First-principles data

Formula	Space group	Theory	Volume [Å³/atom]
AgCoTe2	R-3m	r²SCAN+rVV10	24.4